| compound | space group | case | functional | density of states within about 0.4 eV of the Fermi level [states/eV per atom] |
|---|---|---|---|---|
| Zr2Al3 | Fdd2 | Sn substituting for Al (10-fold site), 1 in 18 | r²SCAN | 0.482 |
| Ba4ZnAl | P4/mmm | neutral interstitial Ba, 24-site supercell | TM | 1.079 |